Calculated properties

Task: estimate the r2SCAN result for BaNiCuSb2 [I-4m2].
Answer: average partial charge on barium by Bader partitioning 1.27 e, average partial charge on nickel by Bader partitioning -0.21 e, average partial charge on copper by Bader partitioning -0.06 e and average partial charge on antimony by Bader partitioning -0.50 e

Q: What does r2SCAN+rVV10 give for bcc Cr(110) deposited on tetragonal ZnGeAs₂(101) (remark: this method failed a lab check: work of separation)?
A: The ideal work of separation is 2.25 J/m².